Calculated properties

WMoSSe3 (P3m1) by rVV10 => volume of the unit cell 123.7 Å³, number of formula units Z 1, volume per atom 20.61 Å³